- Y3Si6N11 (P4bm, #100): r2SCAN low-frequency dielectric constant 13.7
- Sr4In5La (P4/mmm, #123): PBEsol volume per atom 31.5 Å^3/atom